DFT results

| formula | symmetry | functional | result |
|---|---|---|---|
| Cs2Cu2ThSe4 | No. 12 | r2SCAN+rVV10 | Cs 5p orbital occupancy per atom 6.0; band center ε_5p − E_VBM of occupied Cs states -9.26 eV; Cu 3d orbital occupancy per atom 9.8; band center ε_3d − E_VBM of occupied Cu states -1.87 eV; Th 6d orbital occupancy per atom 2.4; Th 5f orbital occupancy per atom 0.6 |
| FeInF6 | No. 163 | r2SCAN+U | F 2p orbital occupancy per atom 5.7; band center ε_2p − E_VBM of occupied F states -1.84 eV |
| hafnium tetrachloride (HfCl4) | No. 15 | r2SCAN+rVV10 | Hf 5d orbital occupancy per atom 2.4; Cl 3p orbital occupancy per atom 5.3; band center ε_3p − E_VBM of occupied Cl states -1.68 eV |
| Gd2Zn(SO4)2(TeO3)2 | No. 2 | r2SCAN meta-GGA | O 2p orbital occupancy per atom 4.9; band center ε_2p − E_VBM of occupied O states -2.82 eV |
| In3SnS6 | No. 11 | r2SCAN+rVV10 | S 3p orbital occupancy per atom 4.6; EF-referenced center of mass of the occupied S 3p partial DOS -2.80 eV |
| TiTa3Mn4 | No. 123 | r2SCAN meta-GGA | Ti 3d orbital occupancy per atom 2.9; EF-referenced center of mass of the occupied Ti 3d partial DOS -1.62 eV; Ta 5d orbital occupancy per atom 4.0; EF-referenced center of mass of the occupied Ta 5d partial DOS -2.63 eV; Mn 3d orbital occupancy per atom 6.0; EF-referenced center of mass of the occupied Mn 3d partial DOS -1.59 eV |
| Ru2CuAl3 | No. 65 | r2SCAN meta-GGA | Ru 4d orbital occupancy per atom 7.7; EF-referenced center of mass of the occupied Ru 4d partial DOS -2.77 eV; Cu 3d orbital occupancy per atom 9.7; EF-referenced center of mass of the occupied Cu 3d partial DOS -4.06 eV; Al 3p orbital occupancy per atom 2.1; EF-referenced center of mass of the occupied Al 3p partial DOS -4.42 eV |
| A15 Nb3Pt | - | r2SCAN meta-GGA | Nb 4d orbital occupancy per atom 4.2; EF-referenced center of mass of the occupied Nb 4d partial DOS -2.40 eV; Pt 5d orbital occupancy per atom 8.7; EF-referenced center of mass of the occupied Pt 5d partial DOS -4.46 eV |
| NbPt14Zn | No. 123 | r2SCAN meta-GGA | Nb 4d orbital occupancy per atom 4.0; EF-referenced center of mass of the occupied Nb 4d partial DOS -3.80 eV; Pt 5d orbital occupancy per atom 9.0; EF-referenced center of mass of the occupied Pt 5d partial DOS -3.43 eV; Zn 3d orbital occupancy per atom 10; EF-referenced center of mass of the occupied Zn 3d partial DOS -7.17 eV |
| RbPa(PO4)2 | No. 147 | r2SCAN meta-GGA | P 3p orbital occupancy per atom 1.0; band center ε_3p − E_VBM of occupied P states -4.67 eV; O 2p orbital occupancy per atom 4.9; band center ε_2p − E_VBM of occupied O states -2.55 eV |
| NiAl4 | No. 15 | r2SCAN meta-GGA | Ni 3d orbital occupancy per atom 8.9; EF-referenced center of mass of the occupied Ni 3d partial DOS -3.04 eV; Al 3p orbital occupancy per atom 2.2; EF-referenced center of mass of the occupied Al 3p partial DOS -4.53 eV |
| SrRhGe | P4/nmm | r2SCAN+rVV10 | Rh 4d orbital occupancy per atom 8.4; EF-referenced center of mass of the occupied Rh 4d partial DOS -2.87 eV; Ge 4s orbital occupancy per atom 1.6; EF-referenced center of mass of the occupied Ge 4s partial DOS -8.82 eV; Ge 4p orbital occupancy per atom 3.2; EF-referenced center of mass of the occupied Ge 4p partial DOS -3.01 eV |
| USbS | No. 129 | r2SCAN meta-GGA | U 6d orbital occupancy per atom 2.2; U 5f orbital occupancy per atom 3.2; EF-referenced center of mass of the occupied U 5f partial DOS -0.51 eV; Sb 5s orbital occupancy per atom 1.6; EF-referenced center of mass of the occupied Sb 5s partial DOS -9.62 eV; Sb 5p orbital occupancy per atom 3.2 |
| CaLaMg2In2 | No. 164 | r2SCAN meta-GGA | La 5d orbital occupancy per atom 2.5; EF-referenced center of mass of the occupied La 5d partial DOS -1.66 eV; La 4f orbital occupancy per atom 0.1; EF-referenced center of mass of the occupied La 4f partial DOS -0.92 eV; In 5s orbital occupancy per atom 1.4; EF-referenced center of mass of the occupied In 5s partial DOS -5.51 eV |
| NiNpMoO6 | P-31c | r2SCAN+U | Mo 4d orbital occupancy per atom 3.6; band center ε_4d − E_VBM of occupied Mo states -3.76 eV; O 2p orbital occupancy per atom 4.7; band center ε_2p − E_VBM of occupied O states -3.74 eV |
| CaIr2Si2 | No. 139 | r2SCAN meta-GGA | Ir 5d orbital occupancy per atom 8.2; EF-referenced center of mass of the occupied Ir 5d partial DOS -3.62 eV; Si 3p orbital occupancy per atom 3.0; EF-referenced center of mass of the occupied Si 3p partial DOS -4.34 eV |